First-principles data

At the DFT-LDA level, ordered Cd$_{0.5}$Zn$_{0.5}$S$_{0.5}$Se$_{0.5}$ (space group R3m, no. 160) shows a ρ of 5.251 g/cm3, a mean nearest-neighbour (NN) spacing of 2.375 Å, a unit cell dimension a of 4.008 Å, a unit-cell edge length c of 19.69 Å and an average distance from the Zn site to its 4 nearest neighbors of 2.402 Å.
At the r2SCAN+rVV10 level, LuFeO$_3$ (space group P6$_3$/mmc, no. 194) shows a ρ of 7.72 g/cm3 and a cohesive energy (E$_{coh}$) of 6.42 eV/atom. In the lab, LuFeO3 (Pnma) shows a density of 8.46 g/cm³ (single crystal, X-ray density, X-ray diffraction).